Simulation summary

Q: What does r²SCAN+rVV10 give for Pm-3m LaMg(110) on I41/amd LuVO4(100)?
A: The shortest distance across is 2.04 Å and the interface dipole is -1.28 eV.

Task: estimate the SevenNet-0+D3(BJ) (machine-learned potential) result for NaNbSe3 in R-3.
Answer: lowest optical phonon at the zone centre (negative if imaginary) 39.46 cm⁻¹

Task: estimate the r²SCAN result for Ba3HfTa4O15 in Pc.
Answer: mean electron mass 1.10 m_e

Task: estimate the MACE-MPA-0 (machine-learned potential) result for RbB3S5 in P1.
Answer: bulk modulus 23 GPa

Q: What does r²SCAN give for GaAuSi in No. 12?
A: The reflectance (450 nm) is 55 %, the reflectance (550 nm) is 60 %, the reflectance (633 nm) is 61 % and the reflectance (650 nm) is 61 %.

Q: What does HSE06 give for Mn3MgO7 in No. 148?
A: The electronic permittivity is 5.25, the refractive index is 2.29, the birefringence is 0.792, the reflectance below the gap is 0.154 and the electronic polarisability is 16.7 Å³ per formula unit.

Task: estimate the r²SCAN result for Pd7ScTe2 in No. 139.
Answer: permittivity at 633 nm (ε1) -2.2 and permittivity at 633 nm (ε2) 27

Q: What does r²SCAN give for LiMgAuSn in F-43m?
A: The states at the Fermi level per eV per atom of its element (Au 5d) is 0.055, the states at the Fermi level per eV per atom of its element (Sn 5s) is 0.059 and the states at the Fermi level per eV per atom of its element (Sn 5p) is 0.14.

Q: What does HSE06 give for P on Ge's site next to P on Ge's site in zinc-blende SiGe in F-43m (an ordered alloy) (remark: P_Ge–P_Ge can rearrange into a lower defect)?
A: The binding energy (positive if they attract) (P_Ge(+1) + P_Ge(+1) → P_Ge–P_Ge(+2)) is -0.33 eV and the binding energy (positive if they attract) (P_Ge(+1) + P_Ge(+1) + e⁻ → P_Ge–P_Ge(+1)) is -0.07 eV.

Task: estimate the r²SCAN result for Zr2(PO4)2(SO4) in Cc.
Answer: energy above hull 0.0 meV/atom, cohesive energy 5.95 eV/atom and density 2.97 g/cm³

Task: estimate the r²SCAN+U result for K2MnV2O7 in P-421m.
Answer: energy above hull 0.0 meV/atom and density 2.81 g/cm³

Q: What does r²SCAN give for Gd2SiO4(CO3) in P-1?
A: The energy above hull is 0.0 meV/atom, the cohesive energy is 6.72 eV/atom and the density is 5.98 g/cm³.

Task: estimate the PBEsol result for CaMgSb in I4/mmm.
Answer: lowest optical phonon at the zone centre (negative if imaginary) 72.46 cm⁻¹

Q: What does HISS+SOC give for CdSbO2Cl in No. 11?
A: The mean electron mass is 0.63 m_e.

Q: What does r²SCAN give for Mn2WHf in No. 123?
A: The mean Bader basin volume (Hf) is 13.4 Å³, the mean Bader basin volume (W) is 16.2 Å³ and the mean Bader basin volume (Mn) is 13.7 Å³.

Task: estimate the PBEsol result for FeCo3 in P4/mmm.
Answer: current weighted mean free path at 300 K 42 nm and currents spin polarisation towards the majority 87 %